HSE run on monoclinic hafnium oxide, nitrogen-nitrogen pair (Nᵢ–Nᵢ) (remark: N_i–N_i(+6) may not be converged) finished: metastable transition level (6+/5+) above Ev = 0.45 eV, metastable transition level (6+/5+) below Ec = 5.24 eV
HSE run on α-quartz silica [#154], arsenic-arsenic pair (As_Si–As_Si) finished: metastable double donor level (2+/+) above Ev = 2.98 eV, metastable double donor level (2+/+) below Ec = 4.80 eV
HSE run on InGaZnO₄ (IGZO) [#10], aluminum-vacancy pair (Al_Ga–V_Ga), an ordered alloy (remark: the host may rearrange around Al_Ga–v_Ga(0); Al_Ga–v_Ga can rearrange into a lower defect) finished: metastable acceptor level (0/-) above Ev = 1.85 eV, metastable acceptor level (0/-) below Ec = 1.13 eV
r²SCAN run on rutile germanium dioxide [#136], fluorine-vacancy pair (F_O–V_O) finished: metastable triple donor level (3+/2+) above Ev = 1.42 eV, metastable double donor level (2+/+) above Ev = 0.89 eV
r²SCAN run on HfZrO₄ (HZO) [#7], fluorine-strontium pair (F_O–Sr_Hf), an ordered alloy (remark: the host may rearrange around F_O–Sr_Hf(+1)) finished: metastable donor level (+/0) above Ev = 0.24 eV
r²SCAN run on β-gallium oxide, fluorine-nitrogen pair (F_O–N_O) finished: metastable triple donor level (3+/2+) above Ev = -0.65 eV
HSE run on monoclinic ZrO2 [P21/c], Ca on Zr's site next to F on O's site finished: metastable acceptor level (0/-) above Ev = 0.69 eV, metastable acceptor level (0/-) below Ec = 4.51 eV